Computed values

tetragonal YInOSe₂ in No. 129 by MACE-MPA-0 (machine-learned potential) -> volume of the conventional unit cell (Z = 2) 219.8 Å³
CsReS4 in I41/amd by GGA-PBE -> volume of the unit cell (Z = 4) 874.7 Å³, volume per atom 36.45 Å³
rhombohedral Pb₂SeTe in No. 160 by SG4 -> unit cell volume (hexagonal axes) 954.2 Å³, number of formula units Z 6
BaHgSe2 in Pmc21 by PBE0 -> unit cell volume 509.3 Å³, number of formula units Z 4
orthorhombic Ba₃Bi₅ in No. 63 by r²SCAN+rVV10 -> cell volume 1201 Å³, number of formula units Z 4
4H-SiC in No. 186 by r2SCAN meta-GGA -> unit-cell volume (Z = 4) 82.59 Å³
trigonal V₂Zr₃S₃Se₇ in No. 156 by rev-vdW-DF2 -> unit-cell volume (Z = 1) 330.0 Å³, volume per atom 22.00 Å³
Cs2NaAlH6 in Fm-3m by SevenNet-l3i5 (machine-learned potential) -> unit cell volume 647.2 Å³, number of atoms in the cell 40
Mn2FeTaO6 in R3 by PBE+U -> unit cell volume (hexagonal axes) 345.3 Å³, number of formula units Z 3
Rb3BrCl2 in P4/mmm by r²SCAN+rVV10 -> volume of the unit cell (Z = 1) 185.0 Å³, volume per atom 30.84 Å³
Fe in Fm-3m by r2SCAN meta-GGA -> conventional cell volume (92 atoms) 1156 Å³, volume per atom 12.56 Å³
orthorhombic CsInBr₃ in No. 44 by GGA-PBEsol -> volume of the conventional unit cell 865.0 Å³, number of formula units Z 4